Computed values

formula	space group	experiment	functional	energy of formation [eV per atom]
scandium aluminate perovskite	Pnma	-	r2SCANh	-3.6
AgCuK$_2$O$_4$	Amm2	-	r2SCAN+rVV10	-1.0
tungsten phosphide	P$\bar{6}$m2	-	DFT-r2SCAN	-0.4
Pd2AuSbSn	P3m1	-	DFT-r2SCAN	-0.3
Pd3S4Cl2	C2/m	-	r2SCAN+rVV10	-0.5
AuBa$_2$N	P$\bar{3}$m1	-	r2SCAN+rVV10	-0.7
PuRh$_3$	Pm$\bar{3}$m	formation enthalpy = -198 kJ/mol, or -0.513 eV/atom (298 K, Knudsen effusion mass spectrometry)	DFT-PBE	-0.4
AsO$_4$P	P2$_1$	-	DFT-HSE06	-1.8
BeFHO	Pmn2$_1$	-	DFT-HSE06	-2.3
SrMgGe	P-6m2	-	PET-OMat-S (machine-learned potential)	-0.4
Dy$_2$S$_4$Zr	Cmmm	-	DFT-PBEsol	-2.0
defect chalcopyrite cadmium thiogallate	-	-	SevenNet-0 (machine-learned potential)	-0.7